Q: What does SG4 give for MgAgPdZn (space group No. 47)?
A: The volume of the conventional unit cell (4 atoms) is 61.41 Å³.

Task: estimate the PW91 result for Na$_3$CuI$_4$ (space group No. 215).
Answer: volume of the conventional unit cell (8 atoms) 315.2 Å³

Q: What does DFT (r2SCAN) give for Ag2HgGeSe2Te2 (space group C2)?
A: The volume of the conventional unit cell (Z = 2) is 470.8 Å³.

Task: estimate the hybrid DFT (HSE06) result for MoPt$_2$ (space group No. 71).
Answer: volume of the conventional unit cell 89.37 Å³ and number of atoms in the cell 6

Task: estimate the DFT (r2SCAN) result for InN.
Answer: volume of the conventional unit cell 62.37 Å³ and number of formula units Z 2

Q: What does DFT (r2SCAN) give for Ba$_{12}$Ag$_6$N (space group No. 148)?
A: The volume of the conventional unit cell (hexagonal axes, Z = 3) is 2465 Å³.

Q: What does GFN1-xTB (tight binding) give for SnSi$_4$ (space group No. 12)?
A: The volume of the conventional unit cell is 472.2 Å³ and the number of atoms in the cell is 20.

Q: What does EAM (force field) give for Ti$_8$CoNi$_3$ (space group No. 12)?
A: The volume of the conventional unit cell (24 atoms) is 368.9 Å³.

Q: What does MEAM (force field) give for Co$_4$Ni$_5$ (space group No. 139)?
A: The volume of the conventional unit cell is 198.1 Å³ and the number of formula units Z is 2.

Task: estimate the MACE-MPA-0 (machine-learned potential) result for β-Lu$_2$Si$_2$O$_7$.
Answer: volume of the conventional unit cell (Z = 2) 280.1 Å³ and volume per atom 12.73 Å³

Task: estimate the DFT (r2SCAN) result for NdS (space group Fm-3m).
Answer: volume of the conventional unit cell (8 atoms) 190.5 Å³

Q: What does hybrid DFT (HSE06) give for HfZrVN$_2$ (space group No. 160)?
A: The volume of the conventional unit cell (hexagonal axes, 15 atoms) is 186.8 Å³ and the volume per atom is 12.46 Å³.

Task: estimate the MACE-MPA-0 (machine-learned potential) result for Ce2PdGe (space group P21/m).
Answer: volume of the conventional unit cell (Z = 2) 195.3 Å³

Task: estimate the DFT (LDA) result for TaTiCN (space group No. 25).
Answer: volume of the conventional unit cell (Z = 1) 41.24 Å³ and volume per atom 10.31 Å³

Q: What does DFT-PBEsol give for rock-salt KI?
A: The volume of the conventional unit cell is 345.2 Å³, the number of atoms in the cell is 8 and the volume per atom is 43.15 Å³.

Q: What does PET-OMat-S (machine-learned potential) give for tetra-auricupride (AuCu)?
A: The volume of the conventional unit cell is 29.77 Å³ and the number of atoms in the cell is 2.